DFT results

Calculations on the indium aluminum selenide InAlSe2 (No. 140) with r2SCAN+rVV10 yield a root-mean-square displacement of indium along the c axis at 298 K of 0.126 Å, an In RMS displacement ⊥ c at 298 K of 0.143 Å, a root-mean-square displacement of aluminum along the c axis at 298 K of 0.085 Å, an Al RMS displacement ⊥ c at 298 K of 0.114 Å, a root-mean-square displacement of selenium along the c axis at 298 K of 0.100 Å and a Se RMS displacement ⊥ c at 298 K of 0.106 Å.